Simulation summary

Fe<sub>3</sub>Ir<sub>3</sub>Co<sub>8</sub> (space group Cmmm), -3% [010] uniaxial strain / PBEsol / atomic volume 11.3 Å^3/atom
rock-salt praseodymium mononitride (space group Fm-3m), conduction-band electrons / r²SCAN+SOC (remark: The undoped crystal's own electrons and holes change the coefficient by 10 μV/K or more up to 10¹⁹ per cm³ at 300 K, up to 10¹⁹ at 600 K and up to 10²⁰ at 900 K, and the second set's often at heavier doping and lower temperature too. Those values hang on the gap, and on giving electrons and holes the same relaxation time. r2SCAN usually makes a gap too narrow. In the DFT code and without spin-orbit coupling, HSE06 gives these bands a gap of 0.54 eV) / Seebeck coefficient S at T = 600 K and doping concentration 1e+18 cm⁻³ -47 uV/K / Seebeck coefficient S at T = 600 K and doping concentration 1e+19 cm⁻³ -77 uV/K / Seebeck coefficient S at T = 600 K and doping concentration 1e+20 cm⁻³ -107 uV/K
Re4Al3 (space group I4/mmm), (105) surface / r²SCAN / surface energy γ 2.26 J/m²
KCu<sub>2</sub>NbS<sub>4</sub> (space group Ama2) / r²SCAN / pressure coefficient of the band gap dE_g/dP -28.1 meV/GPa / theoretical volumetric deformation potential of the energy gap 0.64 eV / theoretical direct-gap volume deformation potential a<sub>V</sub> 0.32 eV / bulk modulus 22.8 GPa
BaGeTeO6 (space group P-31c) / r²SCAN / distance to the convex hull 0.0 meV per atom / atomisation energy per atom 4.76 eV atom⁻¹ / theoretical density 5.44 g/cc / spin-orbit-corrected formation energy per atom -1.952 eV atom⁻¹
Au3InBiSb (space group P21/m) / HSE06 / theoretical fundamental gap including spin–orbit effects 0.00 eV
melt-quenched amorphous Si<sub>21.2</sub>K<sub>11.9</sub>Zn<sub>9.3</sub>O<sub>57.6</sub> / r²SCAN (remark: a learned potential made the glass) / static dielectric constant 6.245
GdP<sub>7</sub> (space group P2<sub>1</sub>/c) / r²SCAN / distance to the convex hull 33 meV per atom / atomisation energy per atom 3.91 eV atom⁻¹ / theoretical density 4.00 g/cc
SiGe(110)–ZrN interface / r²SCAN / interfacial energy per unit area (γ<sub>int</sub>) 1.65 J/m²
TlInF6 (space group Pmn21) / r²SCAN / modulus of rigidity 40 GPa / Young modulus 102 GPa
Ba<sub>3</sub>Rh<sub>2</sub>Bi<sub>4</sub> (space group C2/m) / r²SCAN+rVV10 / (ρλ)_max (worst transport axis) 142 ×10⁻¹⁶ Ω m²
Ba3As2S8 (space group P-3m1) / r²SCAN+rVV10 / single-crystal elastic constant C11 62.7 GPa / single-crystal elastic constant C12 29.6 GPa / single-crystal elastic constant C13 14.9 GPa / single-crystal elastic constant C33 104 GPa / single-crystal elastic constant C44 16.6 GPa / single-crystal elastic constant C14 0.2 GPa
Sr<sub>2</sub>CoIrSi<sub>2</sub> (space group P-4m2) / r²SCAN+rVV10 (remark: metallic, and in good metals electrons carry most of the heat) / B/G 1.27 / P-wave velocity V<sub>P</sub> 3.93 km/s / speed of sound (transverse waves) 2.43 km/s / average sound speed v<sub>avg</sub> 2.68 km/s / Debye temperature (Θ<sub>D</sub>) 279 K / minimum lattice contribution to the thermal conductivity 0.60 W/mK
NaCr2PaO8 (space group I-4m2) / r²SCAN / electric field gradient (EFG) V<sub>zz</sub> at sodium nuclei 0.67 ×10²¹ V/m² / EFG asymmetry (Na) 0.00 / absolute value of eQV_zz/h at the sodium nucleus 1.68 MHz / max. NQR freq. (Na) 0.842 MHz
TlMgIO6 (space group P312) / HSE06 / theoretical min. direct gap 2.28 eV / theoretical fundamental gap including spin–orbit effects 1.90 eV / theoretical E<sub>g</sub>^dir (with SOC) 2.29 eV
Cs3SbS4·H2O (space group P21/c) / HSE06 / theoretical min. direct gap 3.46 eV / theoretical fundamental gap including spin–orbit effects 3.45 eV / theoretical E<sub>g</sub>^dir (with SOC) 3.46 eV
Zr<sub>2</sub>ZnAs (space group Amm2) / r²SCAN / bulk modulus K 129 GPa
Pd<sub>9</sub>Al<sub>2</sub>Sn (space group P4/mmm) / r²SCAN / ε<sub>2</sub> at 0.5 eV excluding the intraband (Drude) term 55 / ε<sub>2</sub> at 0.75 eV excluding the intraband (Drude) term 27 / ε<sub>2</sub> at 1 eV excluding the intraband (Drude) term 26 / ε<sub>2</sub> at 1.25 eV excluding the intraband (Drude) term 28 / ε<sub>2</sub> at 1.5 eV excluding the intraband (Drude) term 36 / ε<sub>2</sub> at 2 eV excluding the intraband (Drude) term 32
CaPtGa2 (space group Cmcm), (001) surface, 3.5 Å film / r²SCAN / mean nearest-neighbour distance 2.605 Å / film thickness t from the outermost nuclear positions 2.521 Å / shortest interatomic contact 2.521 Å
Sc<sub>2</sub>Fe<sub>3</sub>Sn (space group P-3m1), NSP calculation / r²SCAN / E<sub>form</sub> 0.46 eV atom⁻¹
alpha-ZnP2O6 (space group C2/c), Zn vacancy, in the growth that favours it most / r²SCAN with HSE06 band edges / formation energy in the +2 charge state with the Fermi level at the valence band maximum 2.01 eV / formation energy in the -1 charge state with the Fermi level at the valence band maximum 5.16 eV / formation energy in the -2 charge state with the Fermi level at the valence band maximum 7.73 eV
SnGe<sub>4</sub>Se<sub>4</sub>Te (space group R3m), -1.5% isotropic strain within the (0001) plane / PBEsol (remark: doubtful: it relaxed to a cell whose proportions differ from the given one's by over 8%) / atomic volume 23.3 Å^3/atom
KCu<sub>2</sub>SbSe<sub>4</sub> (space group I-42m) / HSE06 / softest optical mode frequency at q = 0 (negative if unstable) 27.69 cm^-1
HfSnGe<sub>2</sub>O<sub>8</sub> (space group I-4) / BEEF-vdW / E<sub>form</sub> -2.09 eV atom⁻¹
(110) Pd<sub>5</sub>Ni surface (space group P4/mmm), film thickness 7.7 Å / PBEsol+DMFT / largest persistent d-electron local moment in the paramagnet 0.861 μ_B / largest instantaneous d-shell magnetic moment 1.063 μ_B
Pd<sub>2</sub>MnSn (space group Fm-3m) / LAK / magnetic moment 1.10 μ_B/atom [measured: saturation moment per atom = 1.05 μB (ground state)]
manganese trifluoride (MnF<sub>3</sub>) (space group C2/c) / r²SCAN+U / average QTAIM charge of Mn 2.09 e / average QTAIM charge of F -0.70 e
AgGe<sub>2</sub>As<sub>3</sub> (space group Cc) / r²SCAN+SOC (remark: The undoped crystal's own electrons and holes change the coefficient by 10 μV/K or more up to 10²⁰ per cm³ at 300 K, up to 10²⁰ at 600 K and up to 10²¹ at 900 K, and the second set's often at heavier doping and lower temperature too. Those values, of which some even have their sign reversed, hang on the overlap, and on giving electrons and holes the same relaxation time. r2SCAN can close a real gap. HSE06 gives these bands no gap) / intrinsic Seebeck coefficient at 300 K 17 uV/K / intrinsic Seebeck coefficient at 600 K 8 uV/K / intrinsic Seebeck coefficient at 900 K -12 uV/K
La<sub>5</sub>Ir<sub>3</sub>In<sub>2</sub> (space group I2<sub>1</sub>3) / r²SCAN / density of states at the Fermi level 1.11 per eV per atom
Y<sub>4</sub>Ga<sub>2</sub>O (space group I4/mmm) / r²SCAN / modulus of rigidity 51.8 GPa / Young modulus 127 GPa / Poisson's ratio σ 0.23 / theoretical density 5.26 g/cc / bulk modulus 76.7 GPa / universal elastic anisotropy index 0.19
C<sub>13</sub>H<sub>14</sub>N<sub>2</sub>O<sub>2</sub>S (space group P2<sub>1</sub>) / HSE06 / theoretical electronic band gap 4.19 eV
half-Heusler ScPdSb (space group F-43m) / HSE06+SOC / intrinsic conductivity per unit relaxation time (σ/τ) at T = 300 K 0.0019 ×10¹⁸ per Ω m s / intrinsic conductivity per unit relaxation time (σ/τ) at T = 600 K 0.24 ×10¹⁸ per Ω m s / intrinsic conductivity per unit relaxation time (σ/τ) at T = 900 K 1.5 ×10¹⁸ per Ω m s